Compound & Symmetry & Functional & Result \\
\hline
rhombohedral Ag$_2$Cl$_6$RbTl & R3 & r2SCAN+rVV10 & electron band mass 0.71 m0 \\
In2SnBi & P4/mmm & r2SCAN+rVV10 & cell volume per atom 28 Å^3/atom \\
trigonal NbVW & P3m1 & MACE-MPA-0 (machine-learned potential) & lowest zone-center optical phonon frequency (negative if imaginary) 163.3 cm^-1 \\
cubic LiF (100) deposited on tetragonal Ba$_2$SnO$_4$ (001), coincidence cell 2 & - & r2SCAN+rVV10 & ideal work of separation (W$_{sep}$) 0.499 J m⁻²; shortest distance across the interface 1.91 Å; interfacial dipole 0.699 eV \\